| crystal | symmetry | theory | result |
|---|---|---|---|
| Mg3GeO4 | #8 | rev-vdW-DF2 | volume of the conventional unit cell (Z = 2) 173.8 Å³ |
| alpha-ThSi2-type lanthanum disilicide | #141 | optB88-vdW | volume of the conventional unit cell (12 atoms) 263.6 Å³ |
| ThZr3 | Pm-3m | r2SCAN+rVV10 | volume of the conventional unit cell (4 atoms) 99.84 Å³ |
| Co3Pd | #12 | BLYP | volume of the conventional unit cell (Z = 2) 102.5 Å³ |
| HgAlBSnO6 | R3 | PET-OMat-S (machine-learned potential) | volume of the conventional unit cell (hexagonal axes) 372.1 Å³; number of formula units Z 3 |
| rock-salt sodium bromide | - | AM05 | volume of the conventional unit cell 215.9 Å³; number of atoms in the cell 8 |
| KInTe2 | #122 | DFT-PBE | volume of the conventional unit cell 683.8 Å³; number of formula units Z 4 |
| GeSb4S7 | #164 | vdW-DF3-opt1 | volume of the conventional unit cell (Z = 1) 278.0 Å³ |